Simulation summary

orthorhombic indium(III) selenide (In2Se3) (Cmc21, No. 36), carriers: electrons by HSE06 hybrid DFT → me* (HSE06, lightest direction) 0.21 m₀, maximum eigenvalue of the electron effective mass tensor at the HSE06 level 0.45 m₀, assured DOS mass md* for electrons from HSE06 0.29 m₀, n-type Fermi surface complexity factor Nv*K* from HSE06 1, assured n-type complexity factor calculated with the HSE06 hybrid functional 1, min[E_CB2(k) − E_CB1(k)] for k near the CBM (HSE06) 0.47 eV